According to r2SCAN+U, KMn$_{2}$F$_{7}$ (Cmce, no. 64) has a density of 3.75 g/cc and an E$_{hull}$ (compound itself excluded from the hull) of 90 meV per atom. According to GGA-PBE, CrMoN2 (R-3m) (remark: not the ground state) has a density of 7.622 g/cc, a mean distance to the closest neighbouring atom of 2.096 Å, an a-axis length of 2.946 Å, a length of lattice vector c of 15.30 Å and a mean bond length between the Cr site and its 6 nearest neighbours of 2.066 Å. At the r2SCAN+rVV10 level, SrLaF5 (P4/mmm) shows a density of 5.60 g/cc, an E$_{hull}$ (compound itself excluded from the hull) of 90 meV per atom and an E$_{coh}$ per atom of 5.87 eV per atom. At the GGA-PBE level, U$_{2}$ReH$_{6}$ (Fm-3m, no. 225) shows a density of 11.72 g/cc, an E$_{hull}$ (compound itself excluded from the hull) of 130 meV per atom, an E$_{coh}$ per atom of 3.89 eV per atom and a total density of states (TDOS) at E$_{F}$ of 0.47 per eV per atom.